First-principles data

Q: What does BEEF-vdW give for AuCdCsS$_{2}$ in Cmme?
A: The unit cell volume is 617.4 Å³, the number of atoms in the cell is 20 and the volume per atom is 30.87 Å³.

Q: What does DFT (LDA) give for Cr$_{2}$Ta$_{3}$ in R-3m?
A: The unit cell volume (hexagonal axes, 15 atoms) is 220.9 Å³.

Q: What does DFT (PBEsol) give for AuRbI$_{3}$ in C2/m?
A: The unit cell volume is 781.4 Å³ and the number of formula units Z is 4.

Q: What does hybrid DFT (HSE06) give for Au$_{2}$VNb in P4/mmm?
A: The unit cell volume (4 atoms) is 65.07 Å³.